Simulation summary

## B2PoF6 (P31, #144)
r2SCAN+rVV10 results
unit cell volume: 470.6 Å³
number of formula units Z: 3

## La2Pt3Si (P-1, #2)
r2SCAN meta-GGA results
unit cell volume: 258.4 Å³
number of formula units Z: 2

## BaSr4Y4 (I4/mmm, #139)
SevenNet-l3i5 (machine-learned potential) results
conventional cell volume (Z = 2): 763.9 Å³

## FeIn(BO3)2 (R-3, #148)
r2SCAN+U results
unit cell volume (hexagonal axes): 292.2 Å³
number of formula units Z: 3

## Li7Mn20O40 (Cm, #8)
r2SCAN+U results
unit cell volume: 1388 Å³
number of formula units Z: 2
volume per atom: 10.36 Å³

## Cd2RuZn3 (R-3m, #166)
DFT (PBEsol) results
unit cell volume (hexagonal axes, 18 atoms): 283.4 Å³

## ScZrSi2P2 (P4mm)
optB86b-vdW results
unit cell volume: 102.8 Å³
number of atoms in the cell: 6
volume per atom: 17.13 Å³

## ThSiSe (I4/mmm)
HSE12s results
conventional cell volume: 280.4 Å³
number of formula units Z: 4

## Ca2Rh2B (C2/c, #15)
r2SCAN meta-GGA results
unit cell volume: 364.6 Å³
number of formula units Z: 4
volume per atom: 18.23 Å³

## Mo4W3Al (Pmmm)
SOGGA results
volume of the conventional unit cell (8 atoms): 122.3 Å³

## Ba2TiRuO6 (Pmm2, #25)
DFT (PBEsol) results
unit cell volume: 125.9 Å³
number of atoms in the cell: 10

## NbCuRhAl (P4mm, #99)
DFT (PBEsol) results
unit cell volume: 55.90 Å³
number of atoms in the cell: 4